First-principles data

Au6Ag2Ge in #65 by r2SCAN+SOC → volume of the unit cell (18 atoms) 319.5 Å³
Hf3AlAs in Cmcm by r²SCAN → unit cell volume 417.0 Å³, number of formula units Z 4, volume per atom 20.85 Å³
CaMg3SnN4 in #8 by r²SCAN → unit cell volume (18 atoms) 247.8 Å³
LuAlTa2O8 in P2 by r²SCAN → volume of the conventional unit cell (12 atoms) 134.6 Å³
CsLa2CuSe4 in Cmcm by r2SCAN+rVV10 → unit-cell volume 957.4 Å³, number of formula units Z 4
Sc2B3O in #166 by r²SCAN → conventional cell volume (hexagonal axes, 36 atoms) 382.0 Å³
Y2Al in #62 by r²SCAN → cell volume V 320.9 Å³, number of atoms in the cell 12
Ba2SrS3 in #71 by r2SCAN+rVV10 → unit-cell volume 370.1 Å³, number of formula units Z 2
BiS2 in #12 by r²SCAN → volume of the conventional unit cell 599.3 Å³, number of formula units Z 8
CoAgAl in #156 by EAM (force field) → unit cell volume 89.77 Å³, number of formula units Z 2, volume per atom 14.96 Å³
Fe14AlSn in #65 by HSE06 (remark: doubtful) → cell volume V (32 atoms) 420.3 Å³
LaCuOSe in P4/nmm by vdW-DF3-opt2 → conventional cell volume 142.4 Å³, number of atoms in the cell 8, volume per atom 17.80 Å³
2H-VSe2 by BEEF-vdW → conventional cell volume 134.5 Å³, number of atoms in the cell 6
Li4Pr2BeSiO8 in #111 by r²SCAN → unit-cell volume 167.0 Å³, number of formula units Z 1
cubic ReO3 in Pm-3m by WC → volume of the conventional unit cell (Z = 1) 53.20 Å³, volume per atom 13.30 Å³
MnFe2Pd3Ni3 in #155 by MACE-MPA-0 (machine-learned potential) → volume of the conventional unit cell (hexagonal axes, 27 atoms) 360.0 Å³